Q: What does DFT-r2SCAN give for NiSnAs (space group P21/c)?
A: The states at Fermi level with spin-orbit coupling is 0.19 per eV per atom.